DFT results

LC-ωPBE run on CsRbPdF4 (Pmmm) finished: min. optical phonon freq. at Γ (imag. as negative) = 52.68 1/cm
HSE06 run on Cl₈Fe₂Mn (C2/m, No. 12) finished: theoretical direct band gap = 2.90 eV
BEEF-vdW run on BrClZr (R3m, No. 160), isolated sheet, 3 layers finished: energy of cleavage = 0.23 J/m^2
r2SCAN run on LiO₂Ti (I4₁/amd, No. 141) finished: atomic volume = 8.6 A^3/atom
SCAN run on B₂Re (P6₃/mmc, No. 194) finished: DOS near EF (about ±0.4 eV) = 0.351 states/eV per atom
r2SCAN shifted to the HSE06 gap + spin-orbit coupling run on Ba₄BiBrTe₂ (I4/mmm, No. 139) finished: theoretical offset of the absorption onset above the band gap = 0.17 eV, photon energy hν at the 10 per micron onset of direct absorption = 2.11 eV, α_dir(589 nm) = 9.9 per μm, limiting efficiency of a 0.5-micrometre-thick solar cell based on the direct absorption spectrum = 17.9 %
LDA run on C8H6N2S6 (P21/c) finished: electron band mass = 0.96 m0
r2SCAN run on IrNi₃Sb₈ (P2/m, No. 10) finished: R(450 nm) = 59 %, R(550 nm) = 58 %, R(633 nm) = 56 %, R(650 nm) = 56 %
r2SCAN+U and HSE06 run on V(PO4)F (C2/c) finished: high-frequency relative permittivity = 3.79, ε_ion = 11.9, refractive index = 1.95, double refraction = 0.342, optical reflectivity at photon energies below Eg = 0.103, electronic polarizability = 9.32 Å³ per formula unit
r2SCAN run on CoFe₃ (Cmcm, No. 63) finished: B0 = 200 GPa
r2SCAN run on K3Zn2O4 (C2/c) finished: Zn–O nearest-neighbor distance = 1.93 Å, K–O nearest-neighbor distance = 2.65 Å
r2SCAN+U run on B₂Ba₂MnO₆ (R-3m, No. 166) finished: energy above the convex hull = 0.0 meV/atom, density = 5.22 g/cm^3
HSE06 run on Br₅LaLiRb (C2/c, No. 15) finished: theoretical direct band gap = 5.36 eV, theoretical E_gap with SO coupling = 5.24 eV, theoretical smallest direct gap including spin–orbit coupling (SOC) = 5.24 eV
PBEsol + spin-orbit coupling run on MgCu2-type Pt₂Sr finished: energy below which phonons contribute half of the electrical resistivity at 77 K = 11 meV
r2SCAN + spin-orbit coupling run on As₂SnZn (R3m, No. 160), p-type conduction (remark: The undoped crystal's own electrons and holes change the coefficient by 10 μV/K or more up to 10¹⁹ per cm³ at 300 K, up to 10²⁰ at 600 K and up to 10²⁰ at 900 K, and the second set's often at heavier doping and lower temperature too. Those values, of which some even have their sign reversed, hang on the gap, and on giving electrons and holes the same relaxation time. r2SCAN usually makes a gap too narrow. HSE06 gives these bands a gap of 0.04 eV) finished: maximum PF/τ at 300 K with a Seebeck coefficient of at least 100 μV/K in magnitude = 6.0 ×10¹⁰ W/(m K² s), maximum PF/τ at 600 K with a Seebeck coefficient of at least 100 μV/K in magnitude = 19 ×10¹⁰ W/(m K² s)
r2SCAN run on B₂Ge₂Pt₇ (Cmmm, No. 65) finished: lightness (L*) = 80, a* coordinate in CIELAB color space = 0.00, b* = 3, C*ab = 3